Simulation summary

At the PBEsol+D3(BJ) level, InAl4Sb4P (space group No. 8) shows a calculated lowest direct bandgap of 0.692 eV.
At the PBE0+SOC level, Zn2HfTiO6 (space group No. 146) shows a calculated lowest direct bandgap of 5.778 eV, a G_VRH of 87.16 GPa, a Hill-averaged Young's modulus of 229.0 GPa, an elastic stiffness coefficient c11 of 346.1 GPa, an elastic stiffness coefficient c12 of 166.1 GPa and an elastic stiffness coefficient c13 of 134.7 GPa.
According to GW (G0W0 from PBEsol), TlCdRhCl6 (space group No. 149) (under biaxial strain of +1% in the (10-10) plane) has a calculated lowest direct bandgap of 3.363 eV.
At the r2SCAN0 level, Zn4S2SeTe (space group R3m) shows a calculated lowest direct bandgap of 2.252 eV.
According to optB88-vdW, LaTaO4 (space group Cmc21) has a calculated lowest direct bandgap of 3.436 eV.
At the DFT (PBEsol) level, NaAgTlAlS4 (space group No. 82) (using the CuAgTlAlS4 cell parameters) shows a calculated lowest direct bandgap of 1.447 eV.
According to rVV10, CCl3F3Si (space group No. 12) has a calculated lowest direct bandgap of 5.764 eV.
At the WC level, GaAlBAs3(010) (space group No. 8) (7.5 Å thick layer) shows a calculated lowest direct bandgap of 0.651 eV.
At the hybrid DFT (HSE06) level, CdZn3S3Te (space group P3m1) (-1.5% uniaxial strain along [1-100]) shows a calculated lowest direct bandgap of 1.016 eV, a total energy per atom referenced to zero strain of 1.168 meV atom⁻¹ and a uniaxial stress σ (positive in tension) of -1.053 GPa.
According to DFT (r2SCAN), MgBeCd2Te4 (space group No. 156) has a calculated lowest direct bandgap of 1.736 eV.
Measurements on unstrained BaO (NaCl type, Fm-3m) find a smallest direct gap of 3.98 eV (single crystal, 2 K, direct gap at X point). At the WC level, B8 barium oxide (under biaxial strain of +1% in the (10-10) plane) shows a calculated lowest direct bandgap of 2.450 eV.
At the hybrid DFT (HSE06) level, CuAlSiTe4 (space group No. 82) shows a calculated lowest direct bandgap of 2.248 eV, a G_VRH of 20.23 GPa, a Hill-averaged Young's modulus of 50.41 GPa, an elastic stiffness coefficient c11 of 52.16 GPa, an elastic stiffness coefficient c12 of 16.62 GPa and an elastic stiffness coefficient c13 of 27.88 GPa.